Calculated properties

| formula | space group | method | result |
|---|---|---|---|
| monoclinic Ho2Te4O11 | C2/c | r²SCAN | Fröhlich polaron coupling constant for holes 4.25; polaron binding energy E_p (holes) 233 meV; averaged LO-phonon energy E_LO 51 meV |
| BaDy2PdO5 | P4/mbm | r²SCAN | Fröhlich polaron coupling constant for holes 4.46; polaron binding energy E_p (holes) 239 meV; averaged LO-phonon energy E_LO 50 meV |
| cubic RhAsS | P213 | r²SCAN | Fröhlich polaron coupling constant for holes 0.134; polaron binding energy E_p (holes) 4.5 meV; hole polaron effective mass 0.45 m₀; averaged LO-phonon energy E_LO 34 meV |
| rhombohedral Sc2S3 | R-3 | r²SCAN | Fröhlich polaron coupling constant for holes 1.27; polaron binding energy E_p (holes) 61 meV; hole polaron effective mass 0.83 m₀; averaged LO-phonon energy E_LO 47 meV |
| monoclinic Ca2ZnMoO6 | P21/c | r²SCAN | Fröhlich polaron coupling constant for holes 2.77; polaron binding energy E_p (holes) 205 meV; averaged LO-phonon energy E_LO 71 meV |